First-principles data

At the r²SCAN level, CaRu2GeC in Cmcm shows a C44 of 39.0 GPa, a C55 of 72.5 GPa and a C66 of 58.8 GPa.
At the r²SCAN level, Sr3RhSn3 in C2/m, #12 shows a C44 of 28.3 GPa, a C55 of 25.3 GPa, a C66 of 15.5 GPa, a C15 of 0.0 GPa, a C25 of 5.0 GPa and a C35 of -2.5 GPa.
According to r²SCAN, Sr2In2Al in C2/m, #12 has a C46 of 2.4 GPa.
According to r²SCAN, Cu2RhIn in P4/mmm, #123 has a C11 of 226 GPa, a C12 of 150 GPa, a C13 of 121 GPa, a C33 of 208 GPa, a C44 of 83.4 GPa and a C66 of 106 GPa.
At the r²SCAN level, Cu7Ag in Cmmm, #65 shows a C11 of 213 GPa, a C12 of 147 GPa, a C13 of 94.7 GPa, a C22 of 170 GPa, a C23 of 137 GPa and a C33 of 232 GPa.
According to r²SCAN, Sr3Pd2Al4 in C2/m, #12 has a C46 of -3.6 GPa.
At the r²SCAN level, Sc4FeBi in C2/c, #15 shows a C44 of 33.8 GPa, a C55 of 28.3 GPa, a C66 of 3.4 GPa, a C15 of 17.7 GPa, a C25 of -1.8 GPa and a C35 of -9.2 GPa.
At the r²SCAN level, TiW3 in P4/mmm, #123 shows a C11 of 354 GPa, a C12 of 209 GPa, a C13 of 212 GPa, a C33 of 372 GPa, a C44 of 67.4 GPa and a C66 of 95.9 GPa.